Q: What does GFN1-xTB (tight binding) give for zinc blende GeSi?
A: The unit cell volume (8 atoms) is 185.2 Å³.

Q: What does PET-MAD-S 1.6 (machine-learned potential) give for Cu4Pd5 [I4/mmm, no. 139]?
A: The unit cell volume (Z = 2) is 243.1 Å³ and the volume per atom is 13.50 Å³.

Q: What does r²SCAN+rVV10 give for Bi2Se3 [Cmcm, no. 63]?
A: The volume of the conventional unit cell (Z = 16) is 2326 Å³.

Q: What does DFT (r2SCAN) give for AuCaGe [Pnma, no. 62]?
A: The cell volume V (Z = 12) is 756.4 Å³.

Q: What does DFT (r2SCAN) give for C7Ti8 [Fm-3m, no. 225]?
A: The unit cell volume is 646.2 Å³, the number of formula units Z is 4 and the volume per atom is 10.77 Å³.

Task: estimate the PET-OMat-S (machine-learned potential) result for CHf3N2 [Cmmm, no. 65].
Answer: cell volume (Z = 4) 287.0 Å³ and volume per atom 11.96 Å³

Q: What does DFT (r2SCAN) give for N4TiZr3 [R-3m, no. 166]?
A: The unit-cell volume (hexagonal axes) is 274.6 Å³ and the number of formula units Z is 3.

Q: What does B3LYP give for inverse spinel Fe2O4Ti [Imma, no. 74]?
A: The unit cell volume (Z = 4) is 317.5 Å³.